Computed values

| Formula | Space group | Method | Remark | Result |
|---|---|---|---|---|
| orthorhombic AlNb | Cmmm | DFT-r2SCAN | - | elastic constant (C11) 187 GPa; elastic constant (C12) 149 GPa; elastic constant (C13) 127 GPa; elastic constant (C22) 239 GPa; elastic constant (C23) 85.3 GPa; elastic constant (C33) 234 GPa |
| Y5Pt2In | I4/mcm | DFT-r2SCAN | - | elastic constant (C11) 84.8 GPa; elastic constant (C12) 69.7 GPa; elastic constant (C13) 50.3 GPa; elastic constant (C33) 85.9 GPa; elastic constant (C44) 27.0 GPa; elastic constant (C66) 28.3 GPa |
| Sr2NI | R-3m | r²SCAN+rVV10 | - | elastic constant (C11) 93.5 GPa; elastic constant (C12) 30.7 GPa; elastic constant (C13) 25.1 GPa; elastic constant (C33) 88.2 GPa; elastic constant (C44) 28.3 GPa; elastic constant (C14) 6.4 GPa |
| tetragonal PtRh3Ca2Ge4 | P-4m2 | DFT-r2SCAN | - | elastic constant (C11) 158 GPa; elastic constant (C12) 104 GPa; elastic constant (C13) 113 GPa; elastic constant (C33) 177 GPa; elastic constant (C44) 41.7 GPa; elastic constant (C66) 42.8 GPa |
| ZnGa3ON3 | P1 | DFT-r2SCAN | - | elastic constant (C44) 75.7 GPa; elastic constant (C55) 75.6 GPa; elastic constant (C66) 88.8 GPa; elastic constant (C14) -0.2 GPa; elastic constant (C15) 0.1 GPa; elastic constant (C16) 0.1 GPa |
| hexagonal Zr4C2SbSe | P-6m2 | DFT-r2SCAN | - | elastic constant (C11) 222 GPa; elastic constant (C12) 121 GPa; elastic constant (C13) 102 GPa; elastic constant (C33) 268 GPa; elastic constant (C44) 116 GPa |
| Hf2VCo3 | R-3m | DFT-r2SCAN | - | elastic constant (C11) 358 GPa; elastic constant (C12) 98.1 GPa; elastic constant (C13) 131 GPa; elastic constant (C33) 369 GPa; elastic constant (C44) 56.8 GPa; elastic constant (C14) -0.9 GPa |
| orthorhombic ordered Rb0.5Li0.5NH2 | Pnma | r²SCAN+rVV10 | - | elastic constant (C11) 34.1 GPa; elastic constant (C12) 12.5 GPa; elastic constant (C13) 22.2 GPa; elastic constant (C22) 57.4 GPa; elastic constant (C23) 15.2 GPa; elastic constant (C33) 34.4 GPa |
| FeV2O5 | Cmcm | r²SCAN+U | - | elastic constant (C44) 84.6 GPa; elastic constant (C55) 89.3 GPa; elastic constant (C66) 51.6 GPa |
| monoclinic NiZnAs2O7 | P21/c | r²SCAN+U | - | elastic constant (C44) 53.8 GPa; elastic constant (C55) 36.3 GPa; elastic constant (C66) 51.2 GPa; elastic constant (C15) -19.0 GPa; elastic constant (C25) -13.6 GPa; elastic constant (C35) -13.7 GPa |
| ScHfCoCu | F-43m | DFT-r2SCAN | - | elastic constant (C11) 181 GPa; elastic constant (C12) 91.5 GPa; elastic constant (C44) 66.9 GPa |
| monoclinic Pd2CoSe6 | C2/m | r²SCAN+rVV10 | elastically unstable | elastic constant (C11) 58.8 GPa; elastic constant (C12) 33.5 GPa; elastic constant (C13) 27.8 GPa; elastic constant (C22) 121 GPa; elastic constant (C23) 59.1 GPa; elastic constant (C33) 120 GPa |